crystal	theory	result
SiO₂(100) [P4₁2₁2] on a cubic HfO₂(110) substrate	r2SCAN+rVV10	minimum interfacial distance 1.62 Å
hexagonal NbN(10-10) on a KH(100) substrate	r2SCAN+rVV10	minimum interfacial distance 3.29 Å; interfacial dipole 1.66 eV
Fe₃C(110) on a RbLaS₂(10-14) substrate	r2SCAN+rVV10	minimum interfacial distance 2.30 Å; interfacial dipole 1.78 eV
P3221 SiO2(10-10) on R-3c Cr2O3(01-12)	r2SCAN+rVV10	minimum interfacial distance 1.66 Å
I4/mmm Y2BiO2(001) on Imma Zn2SnO4(001) [spinel (100)]	r2SCAN+rVV10	minimum interfacial distance 2.21 Å; interfacial dipole 0.665 eV
AuSn(0001) on a NbGe₂(0001) substrate	r2SCAN+rVV10	minimum interfacial distance 2.48 Å
Ag(110) on a BP(110) substrate, coincidence cell 2	r2SCAN+rVV10	minimum interfacial distance 2.41 Å; interfacial dipole -1.07 eV
I4/mcm W5Si3(110) on P63mc CuI(11-20)	r2SCAN+rVV10	minimum interfacial distance 2.31 Å; interfacial dipole 0.67 eV
monoclinic BiVO₄(010) on a rhombohedral LaAlO₃(01-12) substrate	r2SCAN+rVV10	minimum interfacial distance 2.09 Å
Fm-3m LaS(100) on F-43m NbRuSb(110)	r2SCAN+rVV10	minimum interfacial distance 2.78 Å; interfacial dipole -2.15 eV
CoB(110) on a MgAl₂O₄(110) substrate	r2SCAN+rVV10	minimum interfacial distance 1.43 Å; interfacial dipole 1.08 eV
NbAs(001) on a V(100) substrate	r2SCAN+rVV10	minimum interfacial distance 2.57 Å
SnS(100) on a Si(111) substrate	r2SCAN+rVV10	minimum interfacial distance 2.21 Å
WC(10-10) on an InGaSb₂(001) [zincblende (100)] substrate	r2SCAN+rVV10	minimum interfacial distance 2.13 Å; interfacial dipole 1.10 eV
Pd₇Se₄(100) on an Ag₂ZnSnS₄(103) substrate	r2SCAN+rVV10	minimum interfacial distance 2.39 Å
I4mm Pb2ZrTiO6(100) [perovskite (110)] on Fddd Sc2Te3(001)	r2SCAN+rVV10	minimum interfacial distance 1.90 Å
TiN(100) on a SrHBr(001) substrate	r2SCAN+rVV10	minimum interfacial distance 3.01 Å; interfacial dipole 0.161 eV
C2/m SrBi2O4(100) on P3221 SiO2(01-11)	r2SCAN+rVV10	minimum interfacial distance 1.59 Å
Cmcm HfGe2(021) on R-3m NaTmS2(10-14)	r2SCAN+rVV10	minimum interfacial distance 2.61 Å; interfacial dipole 0.711 eV
MoSi₂(101) on an AlF₃(0001) substrate	r2SCAN+rVV10	minimum interfacial distance 1.66 Å; interfacial dipole -1.46 eV
Pnma Cr3C2(001) on I-42d AgAlTe2(103)	r2SCAN+rVV10	minimum interfacial distance 2.16 Å; interfacial dipole -0.375 eV
P63/mmc Lu(10-10) on Pmn21 Ag3PS4(110)	r2SCAN+rVV10	minimum interfacial distance 2.53 Å; interfacial dipole -1.11 eV
NaYS₂(10-14) on a Si(100) substrate, coincidence cell 3	r2SCAN+rVV10	minimum interfacial distance 2.28 Å; interfacial dipole -1.63 eV
HfMo₂(110) on a Bi₂Al₄O₉(001) substrate	r2SCAN+rVV10	minimum interfacial distance 2.02 Å; interfacial dipole 0.819 eV
Pd₇Se₄(100) on an AlInN₂(010) [wurtzite (10-10)] substrate	r2SCAN+rVV10	minimum interfacial distance 1.93 Å
MnAs(10-10) on a SrNb₂O₆(010) substrate	r2SCAN+rVV10	minimum interfacial distance 1.90 Å; interfacial dipole 0.84 eV
RuO₂(100) on a BaF₂(110) substrate	r2SCAN+rVV10	minimum interfacial distance 2.10 Å; interfacial dipole 3.27 eV
HoHg(110) on a Cu₂O(110) substrate	r2SCAN+rVV10	minimum interfacial distance 2.01 Å; interfacial dipole -0.526 eV
LiGa(111) on a K₂O(111) substrate	r2SCAN+rVV10	minimum interfacial distance 1.86 Å; interfacial dipole 2.75 eV
Zr₂Si(101) on a ZnO(10-10) substrate	r2SCAN+rVV10	minimum interfacial distance 2.04 Å; interfacial dipole -1.07 eV
rhombohedral InSe(0001) on a Ge(111) substrate	r2SCAN+rVV10	minimum interfacial distance 3.41 Å
Pt(100) on an AlAs(100) substrate, coincidence cell 2	r2SCAN+rVV10	minimum interfacial distance 2.44 Å; interfacial dipole -0.147 eV